{"compound": "orthorhombic K3VO3F2", "space_group": "Fmm2, #42", "method": "PBE+U", "unit cell volume [Å³]": 1315, "number of formula units Z": 8}
{"compound": "CdHg6Se7", "space_group": "R3m", "method": "PET-MAD-S 1.6 (machine-learned potential)", "volume of the conventional unit cell (hexagonal axes) [Å³]": 1246, "number of formula units Z": 3}
{"compound": "cubic SrTiO3", "method": "rigid-ion Morse (force field)", "unit cell volume [Å³]": 60.36, "number of formula units Z": 1, "volume per atom [Å³]": 12.07}
{"compound": "CuMgFeO3", "space_group": "P21/c", "method": "r2SCAN+U", "unit cell volume [Å³]": 258.7, "number of atoms in the cell": 24}